Simulation summary

Cs2TiAs2O6 in R-3m was studied in HSE, where its cell volume (hexagonal axes) equals 588.7 Å³, its number of formula units Z equals 3 and its volume per atom equals 17.84 Å³.
Within r²SCAN, UIr2Zn20 in Fd-3m is found to have a unit-cell volume of 2804 Å³, a number of atoms in the cell of 184 and a volume per atom of 15.24 Å³.
B5AsSb4 in R3m was studied in GGA-PBEsol, where its volume of the conventional unit cell (hexagonal axes, Z = 3) equals 512.5 Å³ and its volume per atom equals 17.08 Å³.
CdTiH3F3 in Pmmm was studied in SevenNet-0 (machine-learned potential), where its unit cell volume (8 atoms) equals 143.6 Å³ and its volume per atom equals 17.95 Å³.
Within vdW-DF-cx, CdI2-type RhTe2 is found to have a cell volume (Z = 1) of 70.77 Å³ and a volume per atom of 23.59 Å³.
Within HSE, ScFeO3 in Amm2 (remark: not the ground state) is found to have a unit cell volume of 128.5 Å³ and a number of atoms in the cell of 10.
Within r²SCAN, LuFeBC in Pmc21 is found to have a unit-cell volume of 97.84 Å³, a number of formula units Z of 2 and a volume per atom of 12.23 Å³.
Li3Al2Bi2 in C2/m was studied in SevenNet-0 (machine-learned potential), where its unit-cell volume equals 328.4 Å³, its number of formula units Z equals 2 and its volume per atom equals 23.46 Å³.
Within GGA-PBEsol, Sr2MnWO6 in P21/c (remark: not the ground state) is found to have a unit cell volume of 252.1 Å³ and a number of formula units Z of 2.
Ga3AlAsP3 in Pmm2 was studied in r²SCAN, where its volume of the unit cell equals 167.3 Å³ and its number of formula units Z equals 1.
Within r²SCAN, ordered In0.75Ga0.25S in P21/m is found to have a volume of the conventional unit cell of 387.5 Å³ and a number of atoms in the cell of 16.
SnVGe2 in P-4m2 was studied in MACE-MPA-0 (machine-learned potential), where its unit cell volume equals 106.5 Å³ and its number of atoms in the cell equals 4.
Within r²SCAN, MoB2 in Pmmn is found to have a cell volume of 57.09 Å³, a number of atoms in the cell of 6 and a volume per atom of 9.515 Å³.
Within r²SCAN, Y2Pd6B in R-3m is found to have a unit-cell volume (hexagonal axes, 27 atoms) of 436.9 Å³.
Pt2AlSi in P21/m was studied in r²SCAN, where its conventional cell volume equals 129.0 Å³ and its number of formula units Z equals 2.
Within GGA-PBEsol, Al3B4P5As2 in Imm2 is found to have a unit cell volume of 437.2 Å³ and a number of atoms in the cell of 28.